HSE03+SOC gives ordered Ti2CS0.5Se0.5 (space group P-6m2) a cell volume of 101.6 Å³ and a number of atoms in the cell of 8. PBEsol predicts that AgCd2GaO4 (space group I-42m) has a conventional cell volume of 235.0 Å³ and a number of atoms in the cell of 16. PBEsol gives Zr4CAs4 (space group I4/mmm) a unit-cell volume of 462.1 Å³ and a number of atoms in the cell of 18. PET-OMat-S (machine-learned potential) predicts that Ti2Pd2Sn (space group R-3m) has a unit-cell volume (hexagonal axes, Z = 3) of 253.9 Å³. PBEsol gives ordered In0.5Al0.5SbP1.5As0.5 (space group Amm2) a unit cell volume of 376.3 Å³, a number of atoms in the cell of 16 and a volume per atom of 23.52 Å³. rSCAN gives CsCl-type LaZn a unit cell volume of 52.90 Å³ and a number of atoms in the cell of 2. r2SCAN+rVV10 predicts that Cs3KBa3Zn4Sn4Te17 (space group R3m) has a unit-cell volume (hexagonal axes) of 4042 Å³ and a number of formula units Z of 3. PBE predicts that In3GaPSb3 (space group Pmm2) has a conventional cell volume of 257.7 Å³ and a number of formula units Z of 1. PBE0 predicts that YAlF6 (space group Fm-3m) has a unit cell volume of 503.0 Å³ and a number of formula units Z of 4. PBEsol gives TiNbCuAl3 (space group R3m) a unit cell volume (hexagonal axes, Z = 3) of 267.5 Å³ and a volume per atom of 14.86 Å³. MS-PBEl gives ScRh4Ga3 (space group Pmmm) a unit cell volume of 113.9 Å³ and a number of formula units Z of 1. rVV10 gives InSb3SeTe5 (space group Pm) a unit cell volume of 327.8 Å³, a number of atoms in the cell of 10 and a volume per atom of 32.78 Å³.